When RbPbBiF6 (space group Cmcm) (element: F, temperature: 800, vacancies: 0) is calculated with PET-MAD corrected by r2SCAN, by classical dynamics, the log10 of F's tracer diffusion coefficient (or its upper limit) at 800 K in the perfect crystal, in dynamics under a potential corrected by DFT is -4.84 cm²/s, the log ionic conductivity of F (or its upper limit) at 800 K in the perfect crystal is 0.24 log₁₀ of S/cm and the activation energy of F's diffusion in the perfect crystal, in dynamics under a potential corrected by DFT is 0.23 eV.